First-principles data

At the r2SCAN+U+rVV10 level, Os2Cr2O11 in R-3m shows a magnetic moment per formula unit of 0.00 μB.
At the r²SCAN level, Cu3Sr2 in Cmcm shows a magnetic moment per formula unit of 0.00 μB.
According to r²SCAN, AlMoFe2 in Fm-3m has a magnetic moment per formula unit of 0.00 μB.
According to PBEsol, Fe7Co2 in P-3m1 has a magnetic moment per formula unit of 20.57 μB.
At the HSE06 level, GaFe2AgTe4 in P1 (remark: not the ground state) shows a magnetic moment per formula unit of 8.0 μB.
At the r²SCAN level, LiRhPd3Zn3 in R-3m shows a magnetic moment per formula unit of 0.00 μB.
At the rev-vdW-DF2 level, rubidium germanium chloride in R3c shows a magnetic moment per formula unit of 0.00 μB.
According to r2SCANh, Ga2Zn21Mg5Se28 in Cm has a magnetic moment per formula unit of 0.00 μB.
According to PBEsol, Zr2WCo3AlGe2 in Pm has a magnetic moment per formula unit of 0.21 μB.
According to rev-vdW-DF2, HfHg2Cl6 in P-1 has a magnetic moment per formula unit of 0.00 μB.
According to r2SCAN+rVV10, yttrium pyrosilicate in C2 has a magnetic moment per formula unit of 0.00 μB.
According to r2SCAN+rVV10, Ba3BO3P in P63/mmc has a magnetic moment per formula unit of 0.00 μB.